First-principles data

RhRb₂Te₃O₁₂ (space group R3̄m) by r²SCAN -> calculated smallest valence-to-conduction band separation at the same k-point 0.38 eV, calculated band gap with SOC 0.21 eV